crystal; symmetry; method; result; observed
C40 NbSi2; P6222; r²SCAN; "vib. entropy (100 K) 11.1 J/(mol K); vib. entropy (200 K) 39.6 J/(mol K); vib. entropy (298 K) 63.3 J/(mol K); vib. entropy (600 K) 111.6 J/(mol K); vib. entropy (1000 K) 149.1 J/(mol K)"; standard entropy 69.9 J/(mol K) (hexagonal, 298 K)
ScWN2; P-1; r2SCAN+rVV10, harmonic, at constant volume; Cv (r2SCAN, harmonic, T = 298 K) 72.8 J/(mol K); -
Ti₃FeNi₂; P4/mmm, No. 123; r²SCAN; "E_hull 39 meV/atom; cohesive energy of the solid 4.97 eV atom⁻¹; density of states at the Fermi energy 0.80 per eV per atom; γ_bare 11.28 mJ/(mol K²); D_calc 6.59 g/cm3"; -
Fe₃PdPt₂; Imma, No. 74; r²SCAN; "E_hull 5 meV/atom; cohesive energy of the solid 5.18 eV atom⁻¹; density of states at the Fermi energy 0.63 per eV per atom; γ_bare 8.82 mJ/(mol K²); D_calc 13.29 g/cm3; energy of formation including the spin-orbit interaction -0.260 eV atom⁻¹"; -